{"formula": "In6IrO12", "sg": "R-3, #148", "xc": "r2SCAN", "unit cell volume (hexagonal axes, 57 atoms) [Å³]": 698.2}
{"formula": "BaS4Se3", "sg": "P3, #143", "xc": "r2SCAN+rVV10", "unit cell volume (24 atoms) [Å³]": 667.9}
{"formula": "Cu8Ga4Y", "sg": "I4/mmm, #139", "xc": "r2SCAN", "unit cell volume (Z = 2) [Å³]": 359.3}
{"formula": "Ce2HfN2S2", "sg": "I4/mmm, #139", "xc": "MACE-MPA-0 (machine-learned potential)", "unit cell volume (Z = 2) [Å³]": 252.2}
{"formula": "Ga2Mo4Ti", "sg": "Pmm2, #25", "xc": "r2SCAN", "unit cell volume (Z = 10) [Å³]": 1058}
{"formula": "Hf4N8Sc3", "sg": "C2/m, #12", "xc": "r2SCAN", "unit cell volume (Z = 2) [Å³]": 363.9}
{"formula": "SrYNi2P2", "sg": "P63/mmc", "xc": "r2SCAN", "unit cell volume [Å³]": 220.0, "number of atoms in the cell": 12}
{"formula": "NbO7Y3", "sg": "Cmcm, #63", "xc": "LDA", "unit cell volume [Å³]": 542.8, "number of atoms in the cell": 44}